formula & space group & system & functional & remark & result \\
\hline
orthorhombic Sr$_{4}$MnN$_{4}$ & Pnma, No. 62 & - & r²SCAN & - & cell volume per atom 19.4 A^3/atom \\
orthorhombic Nb$_{6}$WIr & Amm2, No. 38 & neutral Nb vacancy (VNb) (site 2 of 4), 32-atom cell, from the pure elements & r2SCAN+SOC & doubtful: it includes the strain energy of another functional's geometry & energy of formation 2.43 eV \\
triclinic Mn$_{13}$Ge$_{2}$ & P$\bar{1}$, No. 2 & - & r²SCAN & - & elastic modulus c$_{24}$ -3.3 GPa; elastic modulus c$_{25}$ -8.3 GPa; elastic modulus c$_{26}$ 9.8 GPa; elastic modulus c$_{34}$ 19.5 GPa; elastic modulus c$_{35}$ 26.8 GPa; elastic modulus c$_{36}$ -6.9 GPa \\
PdSe2 & C2/c & (001) surface, ending in Se over Pd & r²SCAN & - & surface energy σ 0.80 J m-2 \\
tetragonal In$_{3}$Ga & P4/mmm, No. 123 & - & r²SCAN & - & DOS at E$_{F}$ 0.44 per eV per atom \\
cubic TiSiO$_{4}$ & F$\bar{4}$3m, No. 216 & Co replacing Ti (CoTi) & r2SCAN with HSE06 band edges & - & ZPL position for hole capture by a center of charge -1 3.01 eV; structural relaxation energy after a defect of charge -1 captures a hole 0.79 eV; average vibrational quantum for hole capture by a center of charge -1 106 meV; classical barrier ΔE$_{b}$ for non-radiative hole capture in the -1 charge state 1.55 eV; photoluminescence peak energy for radiative recombination of a valence-band hole with the defect in charge state -1 2.22 eV; emission linewidth at 300 K for hole capture by the -1 charge state 0.70 eV \\
cubic TiVMnFe & F$\bar{4}$3m, No. 216 & - & r²SCAN & - & mean Bader basin volume V$_{Bader}$ of Ti 10.1 Å³; mean Bader basin volume V$_{Bader}$ of V 11.7 Å³; mean Bader basin volume V$_{Bader}$ of Mn 15.7 Å³; mean Bader basin volume V$_{Bader}$ of Fe 15.9 Å³ \\
orthorhombic HgCd$_{2}$Sn$_{2}$Te$_{5}$ & Imm2, No. 44 & - & PBEsol & - & lowest zone-center optical phonon frequency (negative if imaginary) 26.69 cm^-1 \\